Calculated properties

zirconium oxysulfide in F-43m was studied in WC, where its cell volume V (Z = 4) equals 188.1 Å³ and its volume per atom equals 15.68 Å³.

Within DFT (PBEsol), In2AgF3 in P-3m1 is found to have a cell volume V (6 atoms) of 102.8 Å³.

Within DFT (r2SCAN), Bi<sub>2</sub>Pt<sub>9</sub>Tm in P-3m1 is found to have a cell volume V (Z = 1) of 208.2 Å³ and a volume per atom of 17.35 Å³.

Within DFT (PBEsol), Fe<sub>3</sub>Mn in Cmmm is found to have a cell volume V of 86.05 Å³ and a number of atoms in the cell of 8.